DFT results

compound	space group	method	result
K2LuTe2Cl	P6_3/mmc	HSE	calculated Eg (direct) 3.12 eV
cesium strontium chloride (Cs3Sr2Cl7)	I4/mmm	HSE	calculated Eg (direct) 6.28 eV; ρ 2.94 g/cc; ΔE vs. competing phases 11 meV atom⁻¹